Calculated properties

AFQMC on cohesion (with the RPA's size correction) run on trigonal magnesium orthosilicate (space group P-3m1) finished: AFQMC cohesive energy = 5.77 eV per atom, correlation fraction of the cohesive energy (E_coh^corr/E_coh) = 30 %
AFQMC on cohesion (with the RPA's size correction) run on hexagonal BaAgAs (space group P6_3/mmc) finished: AFQMC cohesive energy = 3.41 eV per atom, correlation fraction of the cohesive energy (E_coh^corr/E_coh) = 50 %
AFQMC on cohesion (with the RPA's size correction) run on Li2BaTe2 (space group P-3m1) finished: AFQMC cohesive energy = 3.53 eV per atom, correlation fraction of the cohesive energy (E_coh^corr/E_coh) = 30 %
AFQMC on cohesion (with the RPA's size correction) run on tetragonal CuAlGeS4 (space group I-4) finished: AFQMC cohesive energy = 4.109 eV per atom, correlation fraction of the cohesive energy (E_coh^corr/E_coh) = 43 %
AFQMC on cohesion (with the RPA's size correction) run on orthorhombic LiCaAsO4 (space group Cmcm) finished: AFQMC cohesive energy = 4.874 eV per atom, correlation fraction of the cohesive energy (E_coh^corr/E_coh) = 40 %
AFQMC on cohesion (with the RPA's size correction) run on monoclinic Li3Ca2SbO6 (space group C2/m) finished: AFQMC cohesive energy = 4.74 eV per atom, correlation fraction of the cohesive energy (E_coh^corr/E_coh) = 39 %